CaZrO3 (R-3)
functional: DFT (r2SCAN)
maximum polar LO phonon wavenumber: 695 cm⁻¹

AgZn<sub>2</sub>F<sub>5</sub> (Cmcm)
functional: DFT (r2SCAN)
maximum polar LO phonon wavenumber: 487 cm⁻¹